crystal  symmetry  system  method  remark  result
Y3NiPd2In3  P-62m  -  r2SCAN  -  states at the Fermi level per eV per atom of its element (Y 4d) 1.13; states at the Fermi level per eV per atom of its element (Ni 3d) 0.75; states at the Fermi level per eV per atom of its element (Pd 4d) 0.17; states at the Fermi level per eV per atom of its element (In 5s) 0.030; states at the Fermi level per eV per atom of its element (In 5p) 0.84
wurtzite ZnO  P63mc  vacancy of O next to a vacancy of Zn  r2SCAN  -  binding energy (positive if they attract) (v_O(+2) + v_Zn(-1) → v_O–v_Zn(+1)) 2.02 eV; binding energy (positive if they attract) (v_O(+2) + v_Zn(-2) → v_O–v_Zn(0)) 2.61 eV
Bi3Pd4MgBa2  P-4m2, no. 115  -  r2SCAN+rVV10  -  absorption of a small sphere in water (400 to 700 nm) 25 μm²/μm³; absorption of a small sphere in water (700 to 1350 nm) 7.6 μm²/μm³
C26H24CoN2O12  P-1  -  r2SCAN+rVV10  -  bulk over shear modulus 2.65; longitudinal sound speed 4.45 km/s; transverse sound speed 2.23 km/s; mean sound speed 2.50 km/s; Debye temperature 351 K; minimum lattice thermal conductivity 1.1 W/(m K)
TaN(10-10) (P-6m2)/orthorhombic OsP2(101)  -  -  r2SCAN+rVV10  this method failed a lab check: work of separation  work of separation 2.59 J/m²
hexagonal SrAs(10-10)/trigonal Te(10-10)  -  -  r2SCAN+rVV10  -  work of separation 0.98 J/m²; shortest distance across 2.68 Å; interface dipole -1.90 eV
Mg2LaAg  F-43m  -  HSEsol  -  calculated band gap 0.0 eV
C20H8F12N2O8Ru2  P-1  -  HSE06  -  calculated band gap 1.7 eV
WNb2CN2(11-20) surface  P-6m2, no. 187  8.8 Å film  r2SCAN  -  surface energy 2.9 J/m2
Ca3ZrPd4  P4/mmm  -  r2SCAN  -  resistivity times mean free path along worst axis 34.0 ×10⁻¹⁶ Ω m²
Sr2CuO2I2  I4/mmm  -  r2SCAN+U+rVV10  -  formation energy -2.0 eV/atom
K3O4Cl  Immm, no. 71  -  r2SCAN  -  nearest neighbours (O–O) 1.33 Å; nearest neighbours (K–O) 2.63 Å; nearest neighbours (K–Cl) 2.93 Å